DFT results

Q: What does r²SCAN+rVV10 with HSE06 band edges give for the scheelite-type CaZnF4 (001)/α-CdP2 (100) heterojunction?
A: The valence offset (film less substrate) is -5.79 eV and the conduction offset (film less substrate) is -0.0834 eV.

Task: estimate the DFT-HSE06 result for BiO2 [C2/c].
Answer: electronic permittivity 5.79, refractive index 2.41, birefringence 0.154, reflectance below the gap 0.171 and electronic polarisability 6.29 Å³ per formula unit

Q: What does PET-MAD-S 1.6 (machine-learned potential) give for ZrRb2ClI2Br3 [Fmm2]?
A: The volume is 37.1 Å³/atom.

Q: What does r²SCAN + SOC give for Sc3Cu2CsTe6 [C2/m] (remark: The undoped crystal's own electrons and holes change the coefficient by 10 μV/K or more up to 10¹⁹ per cm³ at 300 K, up to 10¹⁹ at 600 K and up to 10²⁰ at 900 K, and the second set's often at heavier doping and lower temperature too. Those values hang on the gap, and on giving electrons and holes the same relaxation time. r2SCAN usually makes a gap too narrow. HSE06 gives these bands a gap of 0.47 eV)?
A: The undoped conductivity over relaxation time (third, 300 K) is 0.12 ×10¹⁸ per Ω m s, the undoped conductivity over relaxation time (third, 600 K) is 0.68 ×10¹⁸ per Ω m s and the undoped conductivity over relaxation time (third, 900 K) is 1.6 ×10¹⁸ per Ω m s.

Task: estimate the DD-RSH-CAM result for Ba2HfZrO6 [P4/mmm] (-1.6% biaxial strain in the (001) plane).
Answer: theoretical band gap 5.93 eV

Task: estimate the DFT-HSE06 result for PtAl3 [Pm-3m].
Answer: formation energy -0.53 eV/atom

Task: estimate the DFT-r2SCAN result for Al3InPt4Y2 [P-4m2].
Answer: field gradient Vzz (Y) 6.05 ×10²¹ V/m², field gradient's asymmetry (Y) 0.08, field gradient Vzz (In) -4.42 ×10²¹ V/m², field gradient's asymmetry (In) 0.00, quadrupole coupling size (In) 82.6 MHz and highest NQR line (In) 13.8 MHz

Task: estimate the r²SCAN+rVV10 result for P-6m2 MoP(10-10) on Pna21 ZnSiN2(010).
Answer: shortest distance across 1.75 Å and interface dipole 1.21 eV